Calculated properties

AgHg2AlSe3S (Cm) by DFT (PBEsol) -> unit cell volume (Z = 2) 407.0 Å³